| Crystal | Symmetry | Functional | Remark | Total spin moment [μB/formula unit] |
|---|---|---|---|---|
| rhombohedral Lu16Ti15TeO56 | R-3m | r2SCAN meta-GGA | - | 0.00 |
| orthorhombic Sc5SbSe4 | Immm | r2SCAN+rVV10 | - | 0.00 |
| antiperovskite Mn3RhN | Pm-3m | r2SCAN meta-GGA | - | 0.00 |
| orthorhombic Tb4RuTe | Pnma | r2SCAN meta-GGA | 4f moments left out | 0.00 |
| trigonal Co2Mg3 | P-3m1 | WC | another spin order may be lower | 1.90 |
| orthorhombic LiFeRhO4 | Imma | PBE+U | - | 4.02 |
| tetragonal MnCo2Ni | P4/mmm | r2SCAN meta-GGA | doubtful: it relaxed to a cell whose proportions differ from the given one's by over 8%; another spin order may be lower | 7.80 |
| monoclinic Ta4B3 | Cm | r2SCAN meta-GGA | - | 0.00 |